- P213 iron monosilicide (100)/P42/mnm tin dioxide (100) interface: r2SCAN+rVV10 work of separation 2.10 J/m², shortest distance across 1.65 Å, interface dipole -1.45 eV
- Fm-3m silver chloride (100)/F-43m boron nitride (100) interface: r2SCAN+rVV10 work of separation 0.688 J/m², shortest distance across 1.94 Å, interface dipole -0.263 eV
- P6/mmm YCu5 (0001)/P-3m1 magnesium antimonide (10-11) interface: r2SCAN+rVV10 (remark: this method failed a lab check: work of separation) work of separation 1.65 J/m²
- P42/mnm MgF2(100) on Fm-3m BaSe(100): r2SCAN+rVV10 work of separation 0.625 J/m², shortest distance across 2.53 Å, interface dipole 1.55 eV